| Crystal | Space group | Case | Theory | Remark | Result |
|---|---|---|---|---|---|
| TaCrSi4 | C2/m | - | DFT (r2SCAN) | - | elastic constant (C11) 444 GPa; elastic constant (C12) 120 GPa; elastic constant (C13) 71.0 GPa; elastic constant (C22) 267 GPa; elastic constant (C23) 172 GPa; elastic constant (C33) 348 GPa |
| AgInS₄Zn₂ | I-42m, tetragonal | zinc-on-silver antisite, under the most favorable growth conditions for the defect | r²SCAN with HSE06 band edges | - | formation energy with Fermi level in mid gap 0.02 eV |
| BaSc₂Te₄ | Pnma, orthorhombic | barium vacancy, under the most favorable growth conditions for the defect | r²SCAN+rVV10 with HSE06 band edges | - | formation energy with Fermi level at valence band top (charge 0) 1.12 eV; formation energy with Fermi level at valence band top (charge -1) 1.14 eV; formation energy with Fermi level at valence band top (charge -2) 1.21 eV |
| monolayer antimonene on IrTe2 | - | - | r²SCAN+rVV10 with HSE06 band edges | this method failed a lab check: a barrier's change between two contacts, against spectra | electron barrier 0.942 eV |
| CsF₆FeSr | Imma, orthorhombic | - | r²SCAN+U | - | distance to the next valence band of its spin 0.72 eV |
| A15 SnTa₃ | - | - | DFT (r2SCAN) | - | shear modulus 39 GPa; Young's modulus 110 GPa |
| Co₂Ge₄Sc | Pnma, orthorhombic | - | DFT (r2SCAN) | - | field gradient Vzz (Sc) 1.82 ×10²¹ V/m²; field gradient's asymmetry (Sc) 0.37; quadrupole coupling size (Sc) 9.70 MHz; highest NQR line (Sc) 2.05 MHz |
| CaMgSe₂ | Cmcm, orthorhombic | - | r²SCAN+rVV10 | - | nearest neighbours (Mg–Se) 2.53 Å; nearest neighbours (Ca–Se) 2.82 Å |
| Cu2GaAlSe4 | I-42m | Se vacancy, in the growth that favours it most | r²SCAN with HSE06 band edges | - | formation energy with Fermi level in mid gap 2.27 eV |
| ZnPtF6 | R-3 | F vacancy, in the growth that favours it most | r²SCAN with HSE06 band edges | - | formation energy with Fermi level at valence band top (charge +1) 0.34 eV; formation energy with Fermi level at valence band top (charge 0) 1.53 eV; formation energy with Fermi level at valence band top (charge -1) 4.84 eV |
| GeLaPt | I4₁md, tetragonal | - | PBEsol+SOC | - | resistivity at 300 K (a) 140 μΩ cm; resistivity at 300 K (c) 120 μΩ cm |
| O₅Sc₄ | I4/m, tetragonal | - | DFT (r2SCAN) | - | resistivity at 300 K of a square wire 8 nm wide in r2SCAN, with any correction for spin-orbit coupling 30.2 μΩ cm; Drude lifetime of the electrons at 300 K in r2SCAN, with any correction for spin-orbit coupling 9.1 fs; phonon-limited resistivity at 77 K by Ziman's formula in r2SCAN, with any correction for spin-orbit coupling 1.44 μΩ cm; plasma energy in r2SCAN, with any correction for spin-orbit coupling 4.23 eV; rise of the phonon-limited resistivity with temperature at 300 K in r2SCAN, with any correction for spin-orbit coupling 0.460 % per K; ratio of the highest to the lowest resistivity by direction in r2SCAN, with any correction for spin-orbit coupling 1.77 |
| AgBaO₈S₂ | P-1, triclinic | - | DFT (r2SCAN) | - | shear modulus 23.5 GPa; Young's modulus 61.1 GPa; Poisson ratio 0.30; density 4.44 g/cm³; hydrostatic bulk modulus 48.0 GPa; universal anisotropy index 1.3 |
| Br₆HgNpTl₂ | R3, rhombohedral | - | r²SCAN+rVV10 shifted to the HSE06 gap | - | theoretical onset above band gap 0.15 eV; onset of direct absorption at 10 per μm 3.44 eV; direct absorption at 589 nm 0.00 per μm; efficiency of an ideal solar cell 0.5 μm thick by direct absorption 13.2 % |
| MgRb₂SnTe₄ | I-42m, tetragonal | temperature: 300 | r²SCAN+rVV10 | - | lattice thermal conductivity in its best direction at 300 K by the Boltzmann equation in r2SCAN 1.81 W/(m K); mean lattice thermal conductivity with one isotope of each element at 300 K by the Boltzmann equation in r2SCAN 1.24 W/(m K); share of the heat-carrying phonons' scattering that is by four-phonon collisions at 300 K by the Boltzmann equation in r2SCAN 12.0 %; free path beyond which half of the heat is carried at 300 K by the Boltzmann equation in r2SCAN 14.4 nm; lattice thermal conductivity along a at 300 K by the Boltzmann equation in r2SCAN 0.91 W/(m K); lattice thermal conductivity along b at 300 K by the Boltzmann equation in r2SCAN 0.91 W/(m K) |
| C6H3ONCl4 | P-1 | - | r²SCAN+rVV10 | - | quadrupole coupling size (N) 2.03 MHz; highest NQR line (N) 1.80 MHz |